DFT results

monoclinic copper difluoride (CuF2) in #14 by r²SCAN → vibrational entropy (50 K) 5.4 J/(mol K), vibrational entropy (100 K) 20.1 J/(mol K), vibrational entropy (200 K) 50.1 J/(mol K), vibrational entropy (298 K) 73.8 J/(mol K), vibrational entropy (600 K) 121.5 J/(mol K), vibrational entropy (1000 K) 158.7 J/(mol K); vs experiment: standard entropy 77 J/(mol K)
LaNiAs in I41md by r²SCAN → energy above hull 58 meV/atom, cohesive energy 4.99 eV/atom, states at Fermi level 0.51 per eV per atom, unenhanced Sommerfeld coefficient 3.63 mJ/(mol K²), density 7.34 g/cm³
Ni(ClO4)2 in R-3 by r²SCAN+rVV10 → isochoric heat capacity (50 K) 33 J/(mol K), isochoric heat capacity (100 K) 80 J/(mol K), isochoric heat capacity (200 K) 136 J/(mol K), isochoric heat capacity (298 K) 175 J/(mol K), isochoric heat capacity (600 K) 234 J/(mol K), isochoric heat capacity (1000 K) 257 J/(mol K)
MoW6Ta3 in #11 by r²SCAN → energy above hull 25 meV/atom, cohesive energy 7.83 eV/atom, states at Fermi level 0.39 per eV per atom, unenhanced Sommerfeld coefficient 9.2 mJ/(mol K²), density 17.65 g/cm³, formation energy with spin-orbit coupling -0.097 eV/atom